{"formula": "rhombohedral As2Se2S", "sg": "R-3m", "xc": "r²SCAN+rVV10, harmonic", "lowest Γ-point optical phonon frequency (r2SCAN, negative if imaginary) [1/cm]": 55, "max. phonon frequency at q = 0 (r2SCAN, without NAC) [1/cm]": 267, "r2SCAN frequency of the softest cell-doubling mode (imaginary shown as negative) [1/cm]": -52, "frequency of the most unstable phonon mode from r2SCAN (negative, or 0 if all modes are stable) [1/cm]": -52, "r²SCAN maximum phonon frequency ω_max [1/cm]": 286}
{"formula": "tetragonal HfSiTe", "sg": "P4/nmm", "xc": "r²SCAN+rVV10, harmonic", "lowest Γ-point optical phonon frequency (r2SCAN, negative if imaginary) [1/cm]": 65, "max. phonon frequency at q = 0 (r2SCAN, without NAC) [1/cm]": 329, "r2SCAN frequency of the softest cell-doubling mode (imaginary shown as negative) [1/cm]": 21, "frequency of the most unstable phonon mode from r2SCAN (negative, or 0 if all modes are stable) [1/cm]": 0, "r²SCAN maximum phonon frequency ω_max [1/cm]": 340, "first moment of the normalized r2SCAN phonon density of states [1/cm]": 180}